Simulation summary

Crystal	Space group	System	lab value	Functional	Result
monoclinic Ag₇In₂Sn₂	#12	-	-	r²SCAN	distance to the convex hull 123 meV atom⁻¹; cohesive energy per atom 2.77 eV atom⁻¹; D(EF) 0.33 per eV per atom; Sommerfeld parameter γ from the bare DOS at EF 8.5 mJ/(mol K²); crystal density 8.76 g/cm^3; ΔHf (incl. SOC) 0.083 eV atom⁻¹
NiIrGe2	Pmn21	-	-	r²SCAN	distance to the convex hull 0.0 meV atom⁻¹; cohesive energy per atom 5.22 eV atom⁻¹; D(EF) 0.16 per eV per atom; Sommerfeld parameter γ from the bare DOS at EF 1.52 mJ/(mol K²); crystal density 11.27 g/cm^3; ΔHf (incl. SOC) -0.328 eV atom⁻¹
orthorhombic V₂W₃Sn	#65	-	-	PBEsol+DMFT	linear specific heat coefficient γ 9.570 mJ/(mol K²)
orthorhombic Ru₅Ga₆	#71	-	-	r²SCAN	distance to the convex hull 56 meV atom⁻¹; cohesive energy per atom 4.71 eV atom⁻¹; D(EF) 0.64 per eV per atom; Sommerfeld parameter γ from the bare DOS at EF 16.5 mJ/(mol K²); crystal density 9.70 g/cm^3
tetragonal Y₄Ni₃Ga₁₆	#123	-	-	r²SCAN	distance to the convex hull 17 meV atom⁻¹; cohesive energy per atom 3.84 eV atom⁻¹; D(EF) 0.30 per eV per atom; Sommerfeld parameter γ from the bare DOS at EF 16.1 mJ/(mol K²); crystal density 6.88 g/cm^3
fcc Pb	-	-	linear thermal expansion coefficient = 29 10⁻⁶/K (typical value), Grüneisen parameter = 2.78 (at normal volume (V/V0 = 1)), heat capacity = 26.7 J/(mol K) (labelled c_v), standard entropy = 15.5 cal/(mol K) (298 K, heat capacity integration)	GGA-PBEsol	coefficient of linear expansion at 300 K averaged over the three principal axes 23.72 ppm/K; Grüneisen γ(300 K) 2.394; molar heat capacity at constant pressure and 300 K 26.47 J/(mol K); entropy at 298.15 K 62.13 J/(mol K)
monoclinic Co₂Ni₈Ge	#12	-	-	r²SCAN	distance to the convex hull 41 meV atom⁻¹; cohesive energy per atom 4.65 eV atom⁻¹; D(EF) 0.93 per eV per atom; Sommerfeld parameter γ from the bare DOS at EF 24.0 mJ/(mol K²); crystal density 9.25 g/cm^3
cubic VCo₃S₄	#215	-	-	PBEsol+DMFT	linear specific heat coefficient γ 14.480 mJ/(mol K²)
tetragonal HfTiAg₂Ge₄	#99	-	-	r²SCAN	distance to the convex hull 130 meV atom⁻¹; cohesive energy per atom 4.27 eV atom⁻¹; D(EF) 0.40 per eV per atom; Sommerfeld parameter γ from the bare DOS at EF 7.52 mJ/(mol K²); crystal density 8.87 g/cm^3; ΔHf (incl. SOC) -0.236 eV atom⁻¹
orthorhombic K₂Cr₃As₃	#38	-	-	r²SCAN	distance to the convex hull 0.0 meV atom⁻¹; cohesive energy per atom 3.05 eV atom⁻¹; D(EF) 0.21 per eV per atom; Sommerfeld parameter γ from the bare DOS at EF 4.00 mJ/(mol K²); crystal density 3.97 g/cm^3
triclinic LaHfO₂(AsO₄)	#2	-	-	PET-MAD, harmonic, on a structure that the potential relaxed and DFT didn't	ω_upper/ω_lower of the lowest phonon gap (MLIP, 1 if none) 1; vibrational zero-point energy calculated with a machine learning force field 68.1 meV atom⁻¹; vibrational entropy at 298 K by a learned potential 182.7 J/(mol K)
MoIrNiZn	I-4m2	on the lattice of TaIrNiZn	-	PBEsol+DMFT	linear specific heat coefficient γ 14.356 mJ/(mol K²)
V4CrRu3	Pmmm	-	-	r²SCAN	distance to the convex hull 11 meV atom⁻¹; cohesive energy per atom 5.43 eV atom⁻¹; D(EF) 0.80 per eV per atom; Sommerfeld parameter γ from the bare DOS at EF 15.12 mJ/(mol K²); crystal density 8.79 g/cm^3
orthorhombic Pr₂Co₃Ge₅	#72	-	-	r²SCAN	distance to the convex hull 11 meV atom⁻¹; D(EF) 0.52 per eV per atom; Sommerfeld parameter γ from the bare DOS at EF 12.3 mJ/(mol K²); crystal density 7.97 g/cm^3; μ_net without 4f moments 0.90 μB per formula unit
tetragonal BaBi₂Al₄O₁₂	#87	-	-	r²SCAN	heat capacity at 50 K and constant volume 44 J/(mol K); heat capacity at 100 K and constant volume 112 J/(mol K); heat capacity at 200 K and constant volume 253 J/(mol K); heat capacity at 298 K and constant volume 340 J/(mol K); heat capacity at 600 K and constant volume 431 J/(mol K); heat capacity at 1000 K and constant volume 458 J/(mol K)
monoclinic C₈H₁₀Mn₃N₈O₁₀	#14	-	-	r²SCAN+rVV10	lattice vibrational entropy at 50 K 43 J/(mol K); lattice vibrational entropy at 100 K 144 J/(mol K); lattice vibrational entropy at 200 K 347 J/(mol K); lattice vibrational entropy at 298 K 519 J/(mol K); lattice vibrational entropy at 600 K 928 J/(mol K); lattice vibrational entropy at 1000 K 1314 J/(mol K)